compound, symmetry, theory, remark, result
Tm5Si2Sb2, Cmce, DFT (r2SCAN), -, compression modulus 69 GPa
Fd-3m LaNi2(110) on F-43m AlAs(110), -, r2SCAN+rVV10, this method failed a lab check: work of separation, interfacial work of separation 1.93 J/m²